With r²SCAN+rVV10 shifted to the HSE06 gap, we obtain for Cs2NaTlCl4 in P2/m a direct absorption edge (α = 1 μm⁻¹) of 4.80 eV, a calculated onset energy in excess of the band gap E_g of 0.26 eV, a direct absorption edge (α = 10 μm⁻¹) of 5.22 eV, a coefficient of direct absorption for 589 nm light of 0.00 per μm and a η_max of an ideal 0.5 μm thick solar cell (direct transitions only) of 0.0 %.

With r²SCAN + spin-orbit coupling, we obtain for PdCo5Ti6 in Immm a palladium orbital moment m_orb for S ∥ c of 0.005 μ_B.

With r²SCAN with HSE06 band edges, we obtain for a native arsenic interstitial in chalcopyrite BeSiAs2 (in the growth that favours it most) (remark: further charges may be stable) a formation energy at the VBM for charge state +1 of 3.44 eV, a formation energy at the VBM for charge state 0 of 4.40 eV, a formation energy at the VBM for charge state -1 of 5.29 eV and a formation energy at the VBM for charge state -2 of 7.60 eV.

Calculations on La2Ru2Sn2C in C2/m with r2SCAN meta-GGA yield an average volume per atom of 22 A^3/atom.

With r²SCAN+rVV10, we obtain for ErNd2Cs3Se6 in C2/m a m_e* (DOS) of 1.2 mₑ, an effective conduction band density of states (300 K) of 3.3e+19 per cm³, a splitting between the lowest and second-lowest conduction bands of 0.47 eV, a hole effective mass m_h* of 0.81 mₑ, a DOS effective mass m*_DOS (holes) of 1.5 mₑ and a valence band effective density of states N_v at room temperature of 4.6e+19 per cm³.

Calculations on a neutral Si vacancy in chalcopyrite MgSiAs2 in I-42d (Si-rich) with r2SCAN meta-GGA (remark: ends as As on Si's site beside a vacancy of As) yield a change in net magnetic moment of 0.0 μ_B.

With HSE06 hybrid DFT, we obtain for Cu3Ag4BaF12 in Im-3 a calculated band-gap energy of 3.1 eV.

Calculations on In2Mg2TlCl7 in C2/m with r²SCAN+rVV10 yield an average volume per atom of 26 A^3/atom.